{"formula": "platinum sesquisulfide (Pt2S3)", "sg": "R-3m", "xc": "optB86b-vdW", "total magnetic moment per formula unit [μB]": 0.00}
{"formula": "HfNb2O7", "sg": "Ima2", "xc": "r2SCAN+rVV10", "total spin moment per formula unit [μB]": 0.00}